DFT results

[r2SCAN] Hf2FeCo in Fm-3m: Hf 5d partial density of states at the Fermi level per eV per Hf atom = 0.35, Fe 3d partial density of states at the Fermi level per eV per Fe atom = 0.37, Co 3d partial density of states at the Fermi level per eV per Co atom = 0.21
[r2SCAN+rVV10] LuSI in Pmmn, No. 59: nearest-neighbour Lu–S distance = 2.65 Å, nearest-neighbour Lu–I distance = 2.97 Å
[r2SCAN + spin-orbit coupling] ZnPdPt2O6 in Cmmm (remark: The undoped crystal's own electrons and holes change the coefficient by 10 μV/K or more up to 10¹⁹ per cm³ at 900 K, and the second set's often at heavier doping and lower temperature too. Those values hang on the gap, and on giving electrons and holes the same relaxation time. r2SCAN usually makes a gap too narrow. HSE06 gives these bands a gap of 2.18 eV): undoped Seebeck coefficient at 600 K in the density-of-states scattering model = 584 μV K⁻¹, undoped Seebeck coefficient at 900 K in the density-of-states scattering model = 454 μV K⁻¹
[r2SCAN+U] BaYCrO4 in Pnma: B_0 = 143 GPa